DFT results

monoclinic InGa2Al3P6 (indium gallium aluminum phosphide) [No. 8] by DFT-PBEsol -> volume of the conventional unit cell 506.3 Å³, number of formula units Z 2
cubic K2PtH6 (potassium hexahydridoplatinate(IV)) [No. 225] by MACE-MPA-0 (machine-learned potential) -> cell volume 539.8 Å³, number of atoms in the cell 36
SrHfO3 [P4mm] by PBE0 -> cell volume (Z = 1) 70.05 Å³
orthorhombic EuGeN2 [No. 64] by PBE+U -> unit cell volume 493.8 Å³, number of formula units Z 8, volume per atom 15.43 Å³